First-principles data

Na$_{2}$ScH$_{4}$ in R$\bar{3}$m
functional: r2SCAN+rVV10
cell volume V (hexagonal axes, Z = 3): 305.3 Å³

PbSnS$_{2}$ in P4/mmm
functional: r2SCAN+rVV10
cell volume V (Z = 1): 101.0 Å³
volume per atom: 25.25 Å³

Ni$_{3}$Ge in I4/mmm
functional: PBEsol
cell volume V (8 atoms): 87.72 Å³
volume per atom: 10.96 Å³

Ga$_{7}$P$_{6}$As in R3m
functional: LDA
cell volume V (hexagonal axes, 42 atoms): 842.3 Å³

SnGe in C2/m
functional: GFN1-xTB (tight binding)
cell volume V: 158.2 Å³
number of atoms in the cell: 8
volume per atom: 19.78 Å³

SrAl$_{2}$TiO$_{6}$ in R32
functional: SevenNet-l3i5 (machine-learned potential)
cell volume V (hexagonal axes, Z = 3): 308.8 Å³
volume per atom: 10.29 Å³

chromium(III) oxychloride in Pmmn
functional: rev-vdW-DF2
cell volume V: 94.62 Å³
number of atoms in the cell: 6

TaRu$_{5}$Si$_{4}$ in P4/mmm
functional: r2SCAN
cell volume V: 130.0 Å³
number of formula units Z: 1

RhPt in P4/nmm
functional: r2SCAN
cell volume V: 58.26 Å³
number of formula units Z: 2
volume per atom: 14.57 Å³

ScInAl2N4 in P4/mmm
functional: PBEsol
cell volume V (8 atoms): 82.90 Å³

CdZn4STe4 in I-4
functional: AM05
cell volume V: 557.4 Å³
number of formula units Z: 2

CABB in Fm$\bar{3}$m
functional: PBE+D3
cell volume V (Z = 4): 1445 Å³
volume per atom: 36.12 Å³

AgAlSeS in Cc
functional: HSE06
cell volume V: 368.5 Å³
number of formula units Z: 4

V2AlC in R3m
functional: PBEsol
cell volume V (hexagonal axes): 140.4 Å³
number of formula units Z: 3

BaCa in P4/mmm
functional: PBEsol
cell volume V (2 atoms): 99.18 Å³

EuBi2O4 in R-3m
functional: r2SCAN+rVV10
cell volume V (hexagonal axes): 371.3 Å³
number of formula units Z: 3